Computed values

compound; space group; functional; result
Ba2BiInS5; Cmc21; SCAN; "unit cell volume 994.7 Å³; number of atoms in the cell 36"
Hg3BiClI2; Pm; PBEsol+SOC; "cell volume V 253.3 Å³; number of atoms in the cell 7"